First-principles data

With DFT-HSE06, we obtain for GaGeSe [R-3m] (remark: or more) a HSE06-calculated hole mass mh along the highest-mass direction of 50 m_0.